Computed values

[r2SCAN] MgBe2P2 [P-3m1]: total spin moment = 0.00 μB per formula unit
[r²SCAN+rVV10] As2Lu3Te [P63/mmc]: magnetic moment = 0.00 μB per formula unit
[r²SCANh] S3SbSc [Pna21]: magnetic moment per formula unit = 0.00 μB
[r²SCAN+rVV10] AlKPt [P4/nmm]: net moment m per formula unit = 0.00 μB
[r2SCAN] Pb2HfTiO6 [P21/c]: total spin moment per formula unit = 0.00 μB
[r²SCAN+U] γ-copper molybdate (remark: the magnetic order is undecided): magnetic moment = 0.00 μB per formula unit
[HISS] Co2Fe3 [I4/mmm]: magnetic moment = 12.65 μB per formula unit
[r²SCAN+U+rVV10] Al2Br8Ni [C2/c]: magnetic moment = 0.00 μB per formula unit
[rev-vdW-DF2] Cl2Tl [I41/a]: net moment m per formula unit = 0.00 μB
[r2SCAN] ThHf2Bi [Cmcm]: magnetic moment = 0.00 μB/formula unit
[optB86b-vdW] Co4NiTa [F-43m] (remark: another spin order may be lower): magnetic moment per formula unit = 3.76 μB
[r²SCAN+rVV10] K2AgVSe4 [Fddd]: total magnetic moment per formula unit = 0.00 μB
[r²SCAN+rVV10] ThCr2Si2-type Co2ScSi2: total spin moment = 0.00 μB per formula unit
[r2SCAN] Cs3CaF7 [Cm]: total magnetization = 0.00 μB per formula unit
[vdW-DF-cx] Au3Co2Cu3 [P2/m] (remark: another spin order may be lower): total magnetic moment per formula unit = 3.36 μB
[r2SCAN] Ti2IrSi [Fm-3m]: net moment = 2.18 μB/formula unit
[v2-sregTM] UNCl [P4/nmm] (remark: other calculations of this phase find no net moment): net moment per formula unit = 2.00 μB
[r2SCAN] Co15Ni4V [P4/mmm]: net magnetic moment = 27.65 μB per formula unit
[PBE] double perovskite Ba2CoMoO6: total spin moment = 0.00 μB per formula unit
[r²SCAN+rVV10] O4Sr2Ta [I4/mmm]: net moment per formula unit = 0.00 μB
[r2SCAN] Co2FeMnP2 [Pmc21]: net moment m per formula unit = 5.15 μB
[HSE06] A-site-ordered spinel Cr4CuInS8 (remark: other calculations of this phase find no net moment): net moment m per formula unit = 12.00 μB
[r2SCAN] Cd2CrMnPt2 [Pm]: total spin moment = 0.00 μB/formula unit
[r²SCAN+D4] KYbW2O8 [C2/c] (remark: in its own antiferromagnetic order): total spin moment = 0.00 μB per formula unit